| formula | symmetry | system | theory | energy relative to the unstrained cell [meV/atom] | mean in-plane stress, positive in tension [GPa] |
|---|---|---|---|---|---|
| Al4Co5Ti3 | Pmm2 | (010)-plane biaxial strain: +4.5% | PET-OMat-S (machine-learned potential) | 33.07 | 7.869 |